Computed values

Formula & Space group & Theory & Sizes of spin moments (with spin-orbit coupling, Ni) [μB] & Sizes of spin moments (with spin-orbit coupling, Pd) [μB] & Sizes of spin moments (with spin-orbit coupling, Np) [μB] & Net spin moment (with spin-orbit coupling) [μB per formula unit] \\
\hline
Ni$_2$PdNpO$_8$ & Cmmm, orthorhombic & r2SCAN+U & 1.51 & 0.17 & 1.05 & 5.00 \\